Calculated properties

Compound  Symmetry  Case  Theory  Static permittivity
Rb2SeBr4  I4/mmm  +1% biaxial strain in the (110) plane  SG4  7
LaCaNaF<sub>6</sub>  P3, No. 143  biaxially strained by -3% in the (0001) plane, cell otherwise fixed  r²SCAN  8